First-principles data

orthorhombic Na$_2$AgAs (space group Cmme)
functional: r2SCAN+rVV10
total magnetization per formula unit: 0.00 μB